Simulation summary

We ran r2SCAN on tetragonal Mo1 Ta1 Ti1 in I4mm, No. 107 and found that its net magnetic moment is 0.00 μB/formula unit.

When RuNb2O7 in P63/mmc is calculated with r²SCAN+rVV10, the net magnetic moment is 0.00 μB/formula unit.